With r²SCAN, we obtain for Fe9Y2La (R-3m, no. 166) a volume of the conventional unit cell (hexagonal axes, 36 atoms) of 582.1 Å³.
Calculations on WSe3 (P4/nmm) with GFN1-xTB (tight binding) (remark: doubtful: it relaxed to a cell whose proportions differ from the given one's by over 8%) yield a volume of the unit cell (Z = 2) of 251.1 Å³ and a volume per atom of 31.39 Å³.
Calculations on ZnGe3C2 (P3m1, no. 156) with PET-MAD-S 1.6 (machine-learned potential) yield a unit-cell volume of 91.78 Å³ and a number of atoms in the cell of 6.
With PET-OMAD-S (machine-learned potential), we obtain for AuBa4PTeS (Pm, no. 6) a cell volume V of 574.1 Å³ and a number of formula units Z of 2.
With r²SCAN, we obtain for ZnBeSe4C4N4 (P-4, no. 81) a cell volume (14 atoms) of 335.3 Å³ and a volume per atom of 23.95 Å³.
Calculations on fluorite-type Al2Pt (Fm-3m, no. 225) with MEAM (force field) yield a cell volume V of 211.4 Å³ and a number of formula units Z of 4.
Calculations on Pd5La3 (Cmcm, no. 63) with r²SCAN yield a cell volume V (Z = 4) of 707.8 Å³ and a volume per atom of 22.12 Å³.
Calculations on SrI2 (R-3m, no. 166) with PET-OMat-S+D3(BJ) (machine-learned potential) yield a unit cell volume (hexagonal axes) of 803.0 Å³ and a number of atoms in the cell of 18.
With r²SCAN, we obtain for CoY4Te3 (Cmmm, no. 65) a volume of the conventional unit cell (16 atoms) of 450.9 Å³ and a volume per atom of 28.18 Å³.
With r²SCAN, we obtain for V2CaO6 (P-3, no. 147) a unit cell volume of 322.4 Å³ and a number of formula units Z of 3.
With PBEsol, we obtain for antifluorite Na2Se a unit-cell volume of 309.9 Å³ and a number of formula units Z of 4.
Calculations on Ag2Cr2O7 (P-1) with r²SCAN yield a volume of the conventional unit cell of 291.9 Å³ and a number of formula units Z of 2.
With PBEsol, we obtain for Al2Ni3PdHf2 (P3m1, no. 156) a unit-cell volume of 117.2 Å³, a number of formula units Z of 1 and a volume per atom of 14.65 Å³.
Calculations on TiSe (P63/mmc, no. 194) with r²SCAN yield a volume of the conventional unit cell (Z = 2) of 68.76 Å³.
Calculations on Li5PuO6 (C2/m) with r2SCAN+U yield a unit-cell volume of 225.1 Å³ and a number of formula units Z of 2.
Calculations on RhAsS (Pmn21, no. 31) with r2SCAN+rVV10 yield a volume of the conventional unit cell of 100.1 Å³, a number of formula units Z of 2 and a volume per atom of 16.68 Å³.
With HSEsol, we obtain for Mg2SeS (R-3m, no. 166) a volume of the conventional unit cell (hexagonal axes) of 223.1 Å³ and a number of atoms in the cell of 12.
With r²SCAN, we obtain for PdFeSc4 (C2/c, no. 15) a unit-cell volume (24 atoms) of 488.6 Å³.
Calculations on CuAgF3 (C2/m, no. 12) with r2SCAN+U yield a cell volume V (Z = 4) of 256.6 Å³.
Calculations on HgTl2Se2 (Ibam, no. 72) with r2SCAN+rVV10 yield a conventional cell volume of 612.0 Å³ and a number of atoms in the cell of 20.
With r2SCAN+rVV10, we obtain for VSnPt2Se6 (Pm, no. 6) a volume of the unit cell of 649.8 Å³, a number of atoms in the cell of 30 and a volume per atom of 21.66 Å³.
Calculations on cristobalite-type BPO4 (I-4, no. 82) with PBEsol yield a unit-cell volume (12 atoms) of 128.3 Å³ and a volume per atom of 10.69 Å³.
With BEEF-vdW, we obtain for InZnPd2Pt4Mg8 (P2/m, no. 10) a unit cell volume of 274.3 Å³ and a number of formula units Z of 1.
Calculations on AlIn7As8 (F-43m, no. 216) with r2SCAN+rVV10 yield a volume of the unit cell of 1752 Å³, a number of atoms in the cell of 64 and a volume per atom of 27.37 Å³.